First-principles data

r2SCAN+rVV10 gives trigonal Ba2MgH6 (#164) a unit-cell volume (Z = 1) of 125.0 Å³.
r²SCAN gives Pt3C (R-3c) a unit-cell volume (hexagonal axes, 24 atoms) of 323.5 Å³.
r²SCAN gives hexagonal Sc2InSe (#194) a unit-cell volume of 180.2 Å³ and a number of atoms in the cell of 8.
GGA-PBEsol gives orthorhombic CaAu5Ge2 (#71) a unit-cell volume (Z = 2) of 311.4 Å³.
r2SCAN+U gives MnO (Cmc21) a unit-cell volume of 423.0 Å³, a number of formula units Z of 16 and a volume per atom of 13.22 Å³.
GGA-PBE gives SrTaNb2O6 (Amm2) a unit-cell volume (Z = 2) of 261.1 Å³ and a volume per atom of 13.05 Å³.
GGA-PBEsol gives InPb2NbO6 (P4/mmm) a unit-cell volume (Z = 1) of 136.7 Å³.
SevenNet-0 (machine-learned potential) predicts that orthorhombic SnPdS2 (#74) has a unit-cell volume of 360.9 Å³ and a number of formula units Z of 4.
vdW-DF2 gives rhombohedral Na2PbHgCl6 (#146) a unit-cell volume (hexagonal axes) of 851.5 Å³ and a number of atoms in the cell of 30.
r²SCAN predicts that monoclinic Zn5Se3STe (#8) has a unit-cell volume of 462.7 Å³ and a number of formula units Z of 2.
HISS predicts that rhombohedral La3MoO6 (#148) (remark: not the ground state) has a unit-cell volume (hexagonal axes, 60 atoms) of 976.4 Å³.
r²SCAN predicts that Ba2AlTaO6 (Fm-3m) has a unit-cell volume (40 atoms) of 507.2 Å³ and a volume per atom of 12.68 Å³.
r²SCAN predicts that NaPt3B (P6/mmm) has a unit-cell volume (Z = 2) of 148.0 Å³.
r²SCAN predicts that orthorhombic Y2NiB10 (#55) has a unit-cell volume of 253.5 Å³ and a number of formula units Z of 2.
CAM-B3LYP predicts that cubic MgNbOsGa (#216) has a unit-cell volume of 244.2 Å³ and a number of atoms in the cell of 16.
r²SCAN gives orthorhombic CaIn3Sn (#63) a unit-cell volume (Z = 4) of 543.4 Å³.
SevenNet-0 (machine-learned potential) gives orthorhombic Hf2ZrSnO8 (#38) a unit-cell volume of 278.4 Å³ and a number of formula units Z of 2.
SevenNet-l3i5+D3(BJ) (machine-learned potential) predicts that rhombohedral BiScO3 (#160) has a unit-cell volume (hexagonal axes) of 220.6 Å³ and a number of formula units Z of 3.
PBE+D3(BJ) gives trigonal TiVS2Se2 (#156) a unit-cell volume (Z = 2) of 224.7 Å³.
r²SCAN gives monoclinic MgTiO3 (#12) a unit-cell volume (20 atoms) of 229.4 Å³ and a volume per atom of 11.47 Å³.
MACE-MPA-0 (machine-learned potential) gives monoclinic Cd5HgTe6 (#5) a unit-cell volume of 884.4 Å³ and a number of formula units Z of 2.
r²SCAN gives monoclinic Pd2Pt2Sn (#12) a unit-cell volume (10 atoms) of 159.4 Å³.
DFT-LDA gives tetragonal WIr2Cu (#139) a unit-cell volume of 108.6 Å³, a number of formula units Z of 2 and a volume per atom of 13.57 Å³.
rVV10 predicts that triclinic C7H8O2S (#2) has a unit-cell volume (36 atoms) of 342.4 Å³.